Calculated properties

When Ge2SbBiTe5 (P3m1) is calculated with rev-vdW-DF2, the conventional cell volume (9 atoms) is 275.8 Å³. When AgZnInTe3 (P1) is calculated with PET-OMAD-S (machine-learned potential), the cell volume (6 atoms) is 188.3 Å³. When cubic Br3IrLa3 (I4132, cubic) is calculated with r²SCAN+rVV10, the volume of the unit cell (Z = 8) is 1777 Å³. When monoclinic BiS4Sc2 (C2/m, monoclinic) is calculated with hybrid DFT (HSE06), the unit-cell volume is 338.6 Å³ and the number of atoms in the cell is 14. When L12 ZrAl3 (Pm-3m) is calculated with optB88-vdW, the cell volume (4 atoms) is 70.64 Å³ and the volume per atom is 17.66 Å³. We ran hybrid DFT (HSE06) on tetragonal CaCu2NSi2 (I4/mmm, tetragonal) and found that its unit-cell volume (Z = 2) is 178.3 Å³. We ran DFT (r2SCAN) on tetragonal CdSnTe4Tl2 (I-42m, tetragonal) and found that its volume of the conventional unit cell is 680.4 Å³, its number of atoms in the cell is 16 and its volume per atom is 42.52 Å³. We ran DFT (r2SCAN) on orthorhombic NiTa (Pnma, orthorhombic) and found that its cell volume (8 atoms) is 114.7 Å³.